Calculated properties

r2SCAN meta-GGA run on Y2TeSe in P4mm finished: volume of the unit cell = 107.5 Å³, number of atoms in the cell = 4, volume per atom = 26.87 Å³
r2SCAN meta-GGA run on trigonal CdMg5Se6 in P3m1 finished: cell volume = 319.6 Å³, number of formula units Z = 1